DFT results

* Al2Ti in Cmmm, no. 65: optPBE-vdW near-Fermi-level density of states (DOS, window half-width ≈ 0.4 eV) 0.490 states/eV per atom
* InPd6Fe in P4/mmm, no. 123, Ru_Fe center, 1 in every 4 substituted: r2SCAN+rVV10 near-Fermi-level density of states (DOS, window half-width ≈ 0.4 eV) 0.646 states/eV per atom, spin polarization near the Fermi level -18.68 %, M_tot per cell 17.11 Bohr magnetons, max. atomic spin moment ms 3.618 Bohr magnetons
* B2 RuV in Pm-3m, no. 221: optB88-vdW near-Fermi-level density of states (DOS, window half-width ≈ 0.4 eV) 1.719 states/eV per atom
* Sn2In3RhSr3 in P31m, no. 157, v_In^{0} center, supercell size: 27 atoms: HSE (remark: doubtful: the average over energy may be far from the value at the Fermi level itself, and can even change the other way) near-Fermi-level density of states (DOS, window half-width ≈ 0.4 eV) 0.427 states/eV per atom
* W2Hf in P63/mmc, no. 194: r²SCAN near-Fermi-level density of states (DOS, window half-width ≈ 0.4 eV) 0.470 states/eV per atom, Hill-averaged shear modulus GH 96.54 GPa, Hill Young's modulus EH 254.1 GPa, single-crystal elastic constant C11 379.2 GPa, single-crystal elastic constant C12 159.5 GPa, single-crystal elastic constant C13 157.7 GPa
* ScPdCu2Ni2 in Imm2: optPBE-vdW near-Fermi-level density of states (DOS, window half-width ≈ 0.4 eV) 0.846 states/eV per atom, excess enthalpy over a mechanical mixture of F-43m ScPdNi4 and F-43m ScPdCu4 -12.68 meV/atom
* rock-salt hafnium carbide in Fm-3m, no. 225: GGA-PBEsol near-Fermi-level density of states (DOS, window half-width ≈ 0.4 eV) 0.142 states/eV per atom
* Zn3MgCa2 in P63/mmc, no. 194, Cd_Mg center, 1 in every 6 substituted: HSE near-Fermi-level density of states (DOS, window half-width ≈ 0.4 eV) 0.432 states/eV per atom